First-principles data

At the DFT-r2SCAN level, CaYZn3 (Cmcm, #63) shows a states at the Fermi level of 0.75 per eV per atom.
According to r2SCAN+rVV10, PdSnTe4 (P2/m, #10) has a states at the Fermi level of 0.42 per eV per atom.
At the DFT-r2SCAN level, La3Pt7B2 (R-3m, #166) shows a states at the Fermi level of 0.37 per eV per atom.
According to DFT-r2SCAN, Y3Au2Sn4 (C2/m, #12) has a states at the Fermi level of 0.42 per eV per atom.
According to DFT-r2SCAN, CrRh3Pt2 (Cmmm, #65) has a states at the Fermi level of 1.19 per eV per atom.
According to DFT-r2SCAN, Fe2Ni5Pt2 (C2/m, #12) has a states at the Fermi level of 0.75 per eV per atom.
At the DFT-r2SCAN level, Ni2IrZn3 (P-3m1) shows a states at the Fermi level of 0.21 per eV per atom.
According to DFT-r2SCAN, Ta3As (I-4, #82) has a states at the Fermi level of 0.48 per eV per atom.
At the DFT-r2SCAN level, Mg4In3Bi (Pmma, #51) shows a states at the Fermi level of 0.41 per eV per atom.
At the r2SCAN+rVV10 level, GeSe (R-3m) shows a states at the Fermi level of 0.027 per eV per atom.
At the DFT-r2SCAN level, MgCu5Zn7 (Imm2, #44) shows a states at the Fermi level of 0.21 per eV per atom.
According to DFT-r2SCAN, Na4Pu3ZrS8 (R-3m, #166) has a states at the Fermi level of 0.51 per eV per atom.
At the DFT-r2SCAN level, CaRhAs2 (P4/nmm, #129) shows a states at the Fermi level of 0.51 per eV per atom.
According to DFT-r2SCAN, CaPdAuGe2 (I-4m2, #119) has a states at the Fermi level of 0.41 per eV per atom.
At the DFT-r2SCAN level, Sc4GaAsSe2 (P2/m) shows a states at the Fermi level of 0.24 per eV per atom.
According to DFT-r2SCAN, Ni2B (Fm-3m, #225) has a states at the Fermi level of 0.40 per eV per atom.